Simulation summary

1. Ca2 Ir1 Ni1 O6 in C2/m, No. 12: HSE06 calculated minimum direct band gap 1.73 eV
2. Cl3 Nd3 O6 U1 in P63/m, No. 176: r²SCAN 5d orbital population per Nd atom (occupied states) 1.2, barycentre of the filled part of the Nd 5d band referenced to the valence band edge Ev -3.19 eV, 6d orbital population per U atom (occupied states) 1.7, barycentre of the filled part of the U 6d band referenced to the valence band edge Ev -3.96 eV, 5f orbital population per U atom (occupied states) 2.4, barycentre of the filled part of the U 5f band referenced to the valence band edge Ev -2.42 eV